Calculated properties

NaNbOH₃ (P1̄, triclinic) by SevenNet-l3i5 (machine-learned potential) (remark: doubtful: it relaxed to a cell whose proportions differ from the given one's by over 8%) => unit cell volume 142.8 Å³, number of atoms in the cell 12, volume per atom 11.90 Å³
La₃Th₃Si₄ (Amm2, orthorhombic) by r²SCAN => unit cell volume (Z = 2) 536.6 Å³, volume per atom 26.83 Å³
ordered Hf₀.₅Ti₀.₅WSi₂ (Pmmm, orthorhombic) by GGA-PBEsol => unit cell volume (8 atoms) 118.4 Å³
HfNb₃CN₃ (Pm3̄m, cubic) by HSE03 => unit cell volume 87.36 Å³, number of formula units Z 1, volume per atom 10.92 Å³